Simulation summary

KCu4AsS4 (space group P21), copper antisite on the potassium site
functional: r2SCAN with HSE06 band edges
remark: further charges may be stable
300 K emission peak width (FWHM) for capture of a VBM hole by the -2 charge state: 0.30 eV

SbAs2TeSe2 (space group P-3m1)
functional: r2SCAN+D4
magnetic moment: 0.00 μB per atom

SrAu4Ag (space group F-43m)
functional: BLYP
average volume per atom: 22.8 Å^3/atom

CsTmMnBr6 (space group P312)
functional: r2SCAN+U+rVV10
in-plane electron effective mass m*_ab: 3.0 m_e
electron effective mass m_e* along the c direction: 11 m_e

GaTeI7 (space group Pc)
functional: r2SCAN+rVV10
calculated E_g: 1.91 eV

HgSnCl6 (space group R-3)
functional: PET-MAD-S 1.6+D3(BJ) (machine-learned potential)
enthalpy of formation: -1.01 eV atom⁻¹

Li3VSiO4(CO3) (space group P21/m)
functional: hybrid DFT (HSE06)
calculated E_g: 3.42 eV

LaAuTe2 (space group Pbcm)
functional: r2SCAN+rVV10
average volume per atom: 29.2 Å^3/atom